ErHBr₂ in P6₃/mmc, #194 / rev-vdW-DF2+U+SOC / magnetic moment per atom: 0.71 Bohr magnetons per atom
Hf₂CoAs in P2₁/m, #11 / r²SCAN / magnetic moment per atom: 0.00 Bohr magnetons per atom
KCuAuBr₆ in P1, #1 / r2SCAN+U+rVV10 / magnetic moment per atom: 0.00 Bohr magnetons per atom
Ti₄Ni₃Ga in R3̄m, #166 / r²SCAN / magnetic moment per atom: 0.00 Bohr magnetons per atom
Ru₃Co₂Rh₃ in Pmm2, #25, +4.5% shear deformation between [010] and [001] / SCAN+rVV10 / magnetic moment per atom: 0.57 Bohr magnetons per atom
BaSrRu₂O₆ in Imm2, #44 / GGA-PBEsol / magnetic moment per atom: 0.33 Bohr magnetons per atom
PuTl₇ in Fm3̄m, #225 / r²SCAN (remark: the magnetic order is undecided) / magnetic moment per atom: 0.72 Bohr magnetons per atom
TlCu₂AsS₄ in I4̄2m, #121 / r2SCAN+rVV10 / magnetic moment per atom: 0.00 Bohr magnetons per atom
Ag₅TlSe in P4/nmm, #129 / r2SCAN+rVV10 / magnetic moment per atom: 0.00 Bohr magnetons per atom
MgAu₁₄In in Amm2, #38 / r²SCAN / magnetic moment per atom: 0.00 Bohr magnetons per atom
HoRuB₂ in Pnma, #62 / r²SCAN (remark: 4f moments left out) / magnetic moment per atom: 0.00 Bohr magnetons per atom
Y₃RhIr₂ in Cmmm, #65 / r²SCAN / magnetic moment per atom: 0.00 Bohr magnetons per atom